First-principles data

monoclinic Si₄GeSn₃ (Cm) by r²SCAN -> conventional cell volume 409.3 Å³, number of formula units Z 2, volume per atom 25.58 Å³
cubic CdRhNiTl (F-43m) by HSE -> conventional cell volume 258.8 Å³, number of atoms in the cell 16, volume per atom 16.18 Å³
tetragonal Ba₄MgZn₃Ge₄ (I-42m) by r²SCAN -> conventional cell volume 646.4 Å³, number of formula units Z 2, volume per atom 26.93 Å³
orthorhombic VAu₅ (Amm2) by PET-OMat-S (machine-learned potential) -> conventional cell volume (Z = 2) 208.5 Å³, volume per atom 17.37 Å³
Mg2AsI (R3m) by PBE+D3(BJ) -> conventional cell volume (hexagonal axes, 12 atoms) 367.7 Å³
Ba2IrZnO6 (Fm-3m) by r²SCAN -> conventional cell volume 533.6 Å³, number of formula units Z 4
rhombohedral Ta₂Se₅ (R-3m) by r2SCAN+rVV10 -> conventional cell volume (hexagonal axes) 468.9 Å³, number of formula units Z 3
orthorhombic CsZnPO₄ (Pna2₁) by r2SCAN+rVV10 -> conventional cell volume (Z = 4) 460.0 Å³
AuZn5 (Cmmm) by MACE-MPA-0 (machine-learned potential) -> conventional cell volume 182.4 Å³, number of atoms in the cell 12, volume per atom 15.20 Å³
TiMo3N4 (P2/m) by BLYP -> conventional cell volume 83.62 Å³, number of atoms in the cell 8
tetragonal CdO (P4₂/mnm) by GGA-PBEsol -> conventional cell volume (8 atoms) 136.3 Å³, volume per atom 17.03 Å³
orthorhombic Ba₃CaTe₄ (Cmmm) by SevenNet-0 (machine-learned potential) -> conventional cell volume 662.0 Å³, number of formula units Z 2
hexagonal Ti₃ZnC₂ (P6₃/mmc) by r²SCAN -> conventional cell volume (Z = 2) 150.7 Å³, volume per atom 12.56 Å³
monoclinic Tl₂Te₃ (C2/c) by vdW-DF-cx -> conventional cell volume 643.6 Å³, number of formula units Z 4, volume per atom 32.18 Å³
cubic NbMnRuSi (F-43m) by r²SCAN -> conventional cell volume (Z = 4) 212.6 Å³
monoclinic Ni₃AuPb₆ (C2/m) by GGA-PBEsol -> conventional cell volume 440.9 Å³, number of atoms in the cell 20